| Crystal | Symmetry | Functional | Result | lab value |
|---|---|---|---|---|
| Co4GaLa4 | C2/m | r2SCAN | energy above hull 87 meV/atom; cohesive energy 4.28 eV/atom; states at Fermi level 0.72 per eV per atom; unenhanced Sommerfeld coefficient 15.39 mJ/(mol K²); density 7.18 g/cm³ | - |
| NiPd3Sb8 | R-3 | r2SCAN | energy above hull 13 meV/atom; cohesive energy 3.40 eV/atom; states at Fermi level 0.30 per eV per atom; unenhanced Sommerfeld coefficient 8.4 mJ/(mol K²); density 8.31 g/cm³; formation energy with spin-orbit coupling -0.290 eV/atom | - |
| Ir7Ni | Fm-3m | r2SCAN | energy above hull 19 meV/atom; cohesive energy 6.80 eV/atom; states at Fermi level 0.74 per eV per atom; unenhanced Sommerfeld coefficient 13.92 mJ/(mol K²); density 20.95 g/cm³; formation energy with spin-orbit coupling 0.001 eV/atom | - |
| BaGaGe2Pd | I-4m2 | r2SCAN | energy above hull 76 meV/atom; cohesive energy 3.91 eV/atom; states at Fermi level 0.30 per eV per atom; unenhanced Sommerfeld coefficient 3.55 mJ/(mol K²); density 7.03 g/cm³ | - |
| HfIn2S3 | P2_1/m | r2SCAN+rVV10 | energy above hull 32 meV/atom; cohesive energy 4.64 eV/atom; states at Fermi level 0.019 per eV per atom; unenhanced Sommerfeld coefficient 0.24 mJ/(mol K²); density 5.76 g/cm³; formation energy with spin-orbit coupling -1.101 eV/atom | - |
| Heusler Ni2ScSn | Fm-3m | r2SCAN | energy above hull 4 meV/atom; cohesive energy 4.68 eV/atom; states at Fermi level 0.57 per eV per atom; unenhanced Sommerfeld coefficient 5.36 mJ/(mol K²); density 7.80 g/cm³; formation energy with spin-orbit coupling -0.532 eV/atom | - |
| Sr2Pd3Bi5 | Cmc21 | r2SCAN+rVV10 | energy above hull 39 meV/atom; cohesive energy 3.56 eV/atom; states at Fermi level 0.35 per eV per atom; unenhanced Sommerfeld coefficient 8.2 mJ/(mol K²); density 9.88 g/cm³; formation energy with spin-orbit coupling -0.539 eV/atom | - |
| Mg2YZn2 | I4/mmm | r2SCAN | energy above hull 50 meV/atom; cohesive energy 2.34 eV/atom; states at Fermi level 0.54 per eV per atom; unenhanced Sommerfeld coefficient 6.40 mJ/(mol K²); density 4.26 g/cm³ | - |
| strontium monosilicide (SrSi) | Pnma | r2SCAN | energy above hull 9 meV/atom; cohesive energy 3.77 eV/atom; states at Fermi level 0.21 per eV per atom; unenhanced Sommerfeld coefficient 0.98 mJ/(mol K²); density 3.48 g/cm³ | SrSi (CrB type (CaSi isotype), Cmcm): density = 3.39 g/cm³ (single crystal) |
| Ba3In7Pt4 | C2/m | r2SCAN | energy above hull 60 meV/atom; cohesive energy 3.97 eV/atom; states at Fermi level 0.41 per eV per atom; unenhanced Sommerfeld coefficient 13.6 mJ/(mol K²); density 9.43 g/cm³; formation energy with spin-orbit coupling -0.691 eV/atom | - |
| Ag12SnZn3 | P4/mmm | r2SCAN | energy above hull 28 meV/atom; cohesive energy 2.62 eV/atom; states at Fermi level 0.26 per eV per atom; unenhanced Sommerfeld coefficient 9.8 mJ/(mol K²); density 9.79 g/cm³; formation energy with spin-orbit coupling 0.007 eV/atom | - |
| Ba3O40Pd20 | Cm | r2SCAN | energy above hull 1 meV/atom; cohesive energy 3.98 eV/atom; states at Fermi level 0.29 per eV per atom; unenhanced Sommerfeld coefficient 42.2 mJ/(mol K²); density 6.76 g/cm³ | - |
| Al2CuPt9 | P4/mmm | r2SCAN | energy above hull 27 meV/atom; cohesive energy 5.69 eV/atom; states at Fermi level 0.87 per eV per atom; unenhanced Sommerfeld coefficient 24.6 mJ/(mol K²); density 17.72 g/cm³; formation energy with spin-orbit coupling -0.485 eV/atom | - |
| PtRu2 | I4/mmm | r2SCAN | energy above hull 9 meV/atom; cohesive energy 6.11 eV/atom; states at Fermi level 0.81 per eV per atom; unenhanced Sommerfeld coefficient 5.76 mJ/(mol K²); density 15.58 g/cm³; formation energy with spin-orbit coupling -0.014 eV/atom | - |
| AlCo4Zr | F-43m | r2SCAN | energy above hull 79 meV/atom; cohesive energy 4.96 eV/atom; states at Fermi level 1.18 per eV per atom; unenhanced Sommerfeld coefficient 16.68 mJ/(mol K²); density 7.52 g/cm³ | - |
| MgIn4GeSe8 | R3m | r2SCAN+rVV10 | energy above hull 54 meV/atom; cohesive energy 3.41 eV/atom; states at Fermi level 0.08 per eV per atom; unenhanced Sommerfeld coefficient 2.5 mJ/(mol K²); density 5.42 g/cm³ | - |
| AgAu4BaSn2 | R-3m | r2SCAN | energy above hull 86 meV/atom; cohesive energy 3.48 eV/atom; states at Fermi level 0.24 per eV per atom; unenhanced Sommerfeld coefficient 4.56 mJ/(mol K²); density 11.14 g/cm³; formation energy with spin-orbit coupling -0.332 eV/atom | - |
| AuIn3Pd2Sc3 | P-62m | r2SCAN | energy above hull 33 meV/atom; cohesive energy 4.21 eV/atom; states at Fermi level 0.42 per eV per atom; unenhanced Sommerfeld coefficient 9.00 mJ/(mol K²); density 8.33 g/cm³; formation energy with spin-orbit coupling -0.782 eV/atom | - |
| AgCuIn2Pd2Zr2 | P-4m2 | r2SCAN | energy above hull 19 meV/atom; cohesive energy 4.40 eV/atom; states at Fermi level 0.37 per eV per atom; unenhanced Sommerfeld coefficient 6.88 mJ/(mol K²); density 9.29 g/cm³ | - |
| TaNbSe4 | C2/m | r2SCAN+rVV10 | energy above hull 36 meV/atom; cohesive energy 5.26 eV/atom; states at Fermi level 0.58 per eV per atom; unenhanced Sommerfeld coefficient 8.22 mJ/(mol K²); density 7.39 g/cm³; formation energy with spin-orbit coupling -0.937 eV/atom | - |
| Mg7Rh2Sn2 | Immm | r2SCAN | energy above hull 68 meV/atom; cohesive energy 2.97 eV/atom; states at Fermi level 0.32 per eV per atom; unenhanced Sommerfeld coefficient 8.2 mJ/(mol K²); density 4.74 g/cm³; formation energy with spin-orbit coupling -0.302 eV/atom | - |
| Ca3NiZn3 | C2/m | r2SCAN | energy above hull 11 meV/atom; cohesive energy 2.43 eV/atom; states at Fermi level 0.60 per eV per atom; unenhanced Sommerfeld coefficient 9.94 mJ/(mol K²); density 3.89 g/cm³ | - |
| orthorhombic Re2U | - | r2SCAN | energy above hull 0.0 meV/atom; cohesive energy 6.88 eV/atom; states at Fermi level 1.18 per eV per atom; unenhanced Sommerfeld coefficient 8.34 mJ/(mol K²); density 18.56 g/cm³; formation energy with spin-orbit coupling -0.077 eV/atom | - |
| BaPt5Sn2 | Immm | r2SCAN | energy above hull 124 meV/atom; cohesive energy 5.16 eV/atom; states at Fermi level 0.57 per eV per atom; unenhanced Sommerfeld coefficient 10.72 mJ/(mol K²); density 13.68 g/cm³; formation energy with spin-orbit coupling -0.495 eV/atom | - |